At the r²SCAN level, Y4Rh3 [R-3m] shows a colour CIELAB (L*) of 77, a colour CIELAB (a*) of 0.00, a colour CIELAB (b*) of 13 and a colour CIELAB (C*) of 13.
At the r2SCAN with spin–orbit coupling level, holes in CdGaSbTe [R3m] (remark: The undoped crystal's own electrons and holes change the coefficient by 10 μV/K or more up to 10¹⁸ per cm³ at 300 K, up to 10¹⁹ at 600 K and up to 10¹⁹ at 900 K, and the second set's often at heavier doping and lower temperature too. Those values, of which some even have their sign reversed, hang on the gap, and on giving electrons and holes the same relaxation time. r2SCAN usually makes a gap too narrow. HSE06 gives these bands a gap of 0.41 eV) shows a Seebeck coefficient at 600 K (doping 1e+18 per cm³) of -35 μV/K, a Seebeck coefficient at 600 K (doping 1e+19 per cm³) of 249 μV/K, a Seebeck coefficient at 600 K (doping 1e+20 per cm³) of 145 μV/K and a Seebeck coefficient at 600 K (doping 1e+21 per cm³) of 51 μV/K.
According to r2SCAN+D3(BJ), Te$_2$O$_3$F$_2$ [P$\bar{1}$] (uniaxial [100] strain of +2.4%) has a median energy of the optical transitions of 7.401 eV, an energy relative to the unstrained cell of 0.537 meV/atom and a uniaxial stress, positive in tension of 0.741 GPa.
According to r²SCAN, ScIn2S4 [Imma] has an elastic constant (C44) of 14.9 GPa, an elastic constant (C55) of 27.8 GPa and an elastic constant (C66) of 13.0 GPa.
According to r²SCAN, Al$_4$Ga$_2$P$_5$As [P3m1] has an energy of formation of -0.7 eV/atom.
At the r2SCAN+U+rVV10 level, Tl$_3$MoBr$_7$ (thallium molybdenum bromide) [Cm] shows a theoretical least direct gap of 0.23 eV and a theoretical band gap with spin-orbit coupling of 0.00 eV.
At the r²SCAN level, double perovskite AlLiNa$_2$H$_6$ shows a bulk over shear modulus of 1.18, a longitudinal sound speed of 7.31 km/s, a transverse sound speed of 4.61 km/s, a mean sound speed of 5.07 km/s, a Debye temperature of 708 K and a minimum lattice thermal conductivity of 2.0 W/(m K).
At the HSE06 level, the (100) face of Ir$_2$S$_3$ (iridium sulfide) [Pbcn] (top layer S, then Ir, from the bulk band edges) shows a surface ionization energy of 5.6 eV.
At the r2SCAN with HSE06 band edges level, a Mg$_{Y}$ center in CuY$_3$GeSe$_7$ [P6$_3$] (remark: further charges may be stable) shows a transition level above valence band (0/-1) of 0.43 eV and a transition level below conduction band (0/-1) of 1.63 eV.
According to r²SCAN, YHfNi2 [P4/mmm] has a plasma frequency of 4.78 eV, a rms Fermi velocity of 4.21 ×10⁵ m/s, a resistivity times mean free path of 9.79 ×10⁻¹⁶ Ω m², a lowest plasma frequency of 3.87 eV, a highest plasma frequency of 5.18 eV and a resistivity times mean free path along best axis of 8.61 ×10⁻¹⁶ Ω m².
At the r2SCAN with HSE06 band edges level, O on F's site in CsSbF4 [Pbam] (site 4h at 0.16 0.1 0.5, in the growth that favours it most) shows a formation energy with Fermi level at valence band top (charge +1) of -0.25 eV and a formation energy with Fermi level at valence band top (charge -1) of 3.83 eV.
According to r2SCAN with spin–orbit coupling, electrons in SrAlH$_5$ (strontium aluminum hydride) [Pbcm] has a Seebeck coefficient at 600 K (doping 1e+18 per cm³) of -556 μV/K, a Seebeck coefficient at 600 K (doping 1e+19 per cm³) of -358 μV/K, a Seebeck coefficient at 600 K (doping 1e+20 per cm³) of -173 μV/K and a Seebeck coefficient at 600 K (doping 1e+21 per cm³) of -54 μV/K.